1. SrGa2Al2 (I4/mmm): DFT (r2SCAN) reflectance at 450 nm 60 %, reflectance at 550 nm 58 %, reflectance at 633 nm 59 %, reflectance at 650 nm 60 %
2. RaAs3 (C2/m): r²SCAN+rVV10 reflectance at 450 nm 36 %, reflectance at 550 nm 39 %, reflectance at 633 nm 36 %, reflectance at 650 nm 36 %
3. Sr3Ag7Ga2 (R-3m): DFT (r2SCAN) reflectance at 450 nm 69 %, reflectance at 550 nm 74 %, reflectance at 633 nm 77 %, reflectance at 650 nm 77 %
4. Mg3ZrAg4 (P4/mmm): DFT (r2SCAN) reflectance at 450 nm 62 %, reflectance at 550 nm 55 %, reflectance at 633 nm 57 %, reflectance at 650 nm 59 %
5. ScCoBC (P4/nmm): DFT (r2SCAN) reflectance at 450 nm 44 %, reflectance at 550 nm 48 %, reflectance at 633 nm 51 %, reflectance at 650 nm 51 %
6. SrSc4Ag5 (P4/mmm): DFT (r2SCAN) reflectance at 450 nm 37 %, reflectance at 550 nm 39 %, reflectance at 633 nm 46 %, reflectance at 650 nm 47 %
7. La2Y2Au3 (I213): DFT (r2SCAN) reflectance at 450 nm 56 %, reflectance at 550 nm 67 %, reflectance at 633 nm 69 %, reflectance at 650 nm 68 %
8. Sr2CuZnGa2 (Ibam): DFT (r2SCAN) reflectance at 450 nm 59 %, reflectance at 550 nm 60 %, reflectance at 633 nm 61 %, reflectance at 650 nm 61 %
9. Ta5NbIr2 (P-4m2): DFT (r2SCAN) reflectance at 450 nm 67 %, reflectance at 550 nm 62 %, reflectance at 633 nm 61 %, reflectance at 650 nm 61 %
10. TiV4W3 (P4/mmm): DFT (r2SCAN) reflectance at 450 nm 54 %, reflectance at 550 nm 53 %, reflectance at 633 nm 55 %, reflectance at 650 nm 55 %
11. La3Ni2Zn2 (C2/m): DFT (r2SCAN) reflectance at 450 nm 56 %, reflectance at 550 nm 56 %, reflectance at 633 nm 60 %, reflectance at 650 nm 60 %
12. LaCu6P2 (P4/mmm): DFT (r2SCAN) reflectance at 450 nm 46 %, reflectance at 550 nm 50 %, reflectance at 633 nm 52 %, reflectance at 650 nm 53 %
13. Sr3Pd7Au2 (R-3m): DFT (r2SCAN) reflectance at 450 nm 49 %, reflectance at 550 nm 56 %, reflectance at 633 nm 58 %, reflectance at 650 nm 58 %
14. Mg3RhCu (Cmcm): DFT (r2SCAN) reflectance at 450 nm 56 %, reflectance at 550 nm 53 %, reflectance at 633 nm 58 %, reflectance at 650 nm 61 %
15. Y4As3S (I4/mmm): DFT (r2SCAN) reflectance at 450 nm 32 %, reflectance at 550 nm 31 %, reflectance at 633 nm 28 %, reflectance at 650 nm 28 %
16. Y4GaC2Bi (P-6m2): DFT (r2SCAN) reflectance at 450 nm 39 %, reflectance at 550 nm 48 %, reflectance at 633 nm 51 %, reflectance at 650 nm 51 %
17. W2Mo (I4/mmm): DFT (r2SCAN) reflectance at 450 nm 53 %, reflectance at 550 nm 56 %, reflectance at 633 nm 57 %, reflectance at 650 nm 56 %
18. LaYPdGa (Amm2): DFT (r2SCAN) reflectance at 450 nm 43 %, reflectance at 550 nm 46 %, reflectance at 633 nm 54 %, reflectance at 650 nm 54 %
19. Ba2PdIn4Ga3 (P-4m2): DFT (r2SCAN) reflectance at 450 nm 59 %, reflectance at 550 nm 60 %, reflectance at 633 nm 62 %, reflectance at 650 nm 62 %
20. TaRhPd (Cmcm): DFT (r2SCAN) reflectance at 450 nm 55 %, reflectance at 550 nm 53 %, reflectance at 633 nm 54 %, reflectance at 650 nm 54 %
21. MgPd2Ga5 (Immm): DFT (r2SCAN) reflectance at 450 nm 65 %, reflectance at 550 nm 66 %, reflectance at 633 nm 71 %, reflectance at 650 nm 71 %
22. SrAg4Zn2 (I4/mmm): DFT (r2SCAN) reflectance at 450 nm 70 %, reflectance at 550 nm 74 %, reflectance at 633 nm 75 %, reflectance at 650 nm 76 %
23. Mn2CrGa (P4/mmm): DFT (r2SCAN) reflectance at 450 nm 42 %, reflectance at 550 nm 45 %, reflectance at 633 nm 52 %, reflectance at 650 nm 52 %
24. Ag4ZnGa2 (Immm): DFT (r2SCAN) reflectance at 450 nm 73 %, reflectance at 550 nm 70 %, reflectance at 633 nm 78 %, reflectance at 650 nm 79 %
25. La2PdSi2 (C2/m): DFT (r2SCAN) reflectance at 450 nm 43 %, reflectance at 550 nm 46 %, reflectance at 633 nm 48 %, reflectance at 650 nm 48 %
26. Sc3Fe7B2 (R-3m): DFT (r2SCAN) reflectance at 450 nm 52 %, reflectance at 550 nm 54 %, reflectance at 633 nm 58 %, reflectance at 650 nm 59 %
27. CuAgAl2 (P4/mmm): DFT (r2SCAN) reflectance at 450 nm 68 %, reflectance at 550 nm 72 %, reflectance at 633 nm 77 %, reflectance at 650 nm 77 %
28. YZnGa3 (C2): DFT (r2SCAN) reflectance at 450 nm 59 %, reflectance at 550 nm 59 %, reflectance at 633 nm 61 %, reflectance at 650 nm 61 %
29. LaRuGe (P4/nmm): DFT (r2SCAN) reflectance at 450 nm 43 %, reflectance at 550 nm 48 %, reflectance at 633 nm 49 %, reflectance at 650 nm 49 %
30. Ta4Nb3Ni6 (R-3m): DFT (r2SCAN) reflectance at 450 nm 57 %, reflectance at 550 nm 55 %, reflectance at 633 nm 60 %, reflectance at 650 nm 61 %
31. La2YPd2 (P4/mbm): DFT (r2SCAN) reflectance at 450 nm 50 %, reflectance at 550 nm 53 %, reflectance at 633 nm 55 %, reflectance at 650 nm 56 %
32. YZn8 (I4/mmm): DFT (r2SCAN) reflectance at 450 nm 72 %, reflectance at 550 nm 71 %, reflectance at 633 nm 76 %, reflectance at 650 nm 76 %